Calculations on V6O13 (C2/m) with r2SCAN meta-GGA yield a unit cell volume of 431.7 Å³ and a number of formula units Z of 2.